DFT results

Task: estimate the DFT (r2SCAN) result for crystalline Zr3TaC4 on amorphous HfO2 with 4.5 O/nm² between them (remark: a learned potential made the glass; this method failed its lab check).
Answer: Φ_m,eff 3.593 eV

Q: What does DFT (PBEsol) give for Sn substituting for Sb in a sheet of BiSbSeTe2 (1 in 7)?
A: The total spin magnetic moment of the cell is 0.966 Bohr magnetons and the max. atomic spin moment m_s is 0.143 Bohr magnetons.

Q: What does DFT (r2SCAN) give for Ba3SrSnS5 (Cm)?
A: The volumetric mass density is 4.218 g/cm³, the nearest-neighbor distance averaged over all atoms is 2.965 Å, the lattice parameter along the a axis is 13.90 Å, the unit cell dimension b is 6.246 Å, the cell length c is 9.905 Å and the ∠(a, c) of the conventional cell is 134.5 °.

Task: estimate the DFT (r2SCAN) result for ScAlSn (Cmcm) (remark: metallic, and in good metals electrons carry most of the heat).
Answer: Wiedemann–Franz electronic thermal conductivity at room temperature 28 W/m·K, Pugh ratio (K/G) 2.22, longitudinal wave speed c_L 4.95 km s⁻¹, v_t 2.62 km s⁻¹, average sound velocity 2.93 km s⁻¹, Debye characteristic temperature 316 K and minimum lattice thermal conductivity κ_min 0.74 W/m·K

Task: estimate the vdW-DF3-opt2 result for C20H16Br2 (P-1) (+1.6% biaxial strain in the (001) plane).
Answer: calculated direct band gap 3.360 eV

Task: estimate the r2SCAN+rVV10 result for thallium strontium chloride (Tl2Sr3Cl8) (#12).
Answer: mean atoms-in-molecules (AIM) basin volume for Tl 33.6 Å3, mean atoms-in-molecules (AIM) basin volume for Sr 18.9 Å3 and mean atoms-in-molecules (AIM) basin volume for Cl 36.9 Å3

Q: What does DFT (r2SCAN) give for CsBa(CO3)F (P-6m2)?
A: The pressure derivative of the band gap is 78.9 meV/GPa, the calculated band-gap deformation potential dE_g/d ln V is -3.25 eV, the calculated volume deformation potential of the minimum direct band gap is -3.25 eV and the bulk modulus (K) is 41.2 GPa.

Task: estimate the DFT (r2SCAN) result for the La-Zn-Sn compound LaZnSn2 (#129).
Answer: worst-axis resistivity scaling figure of merit ρ_0 × λ 34.9 ×10⁻¹⁶ Ω m²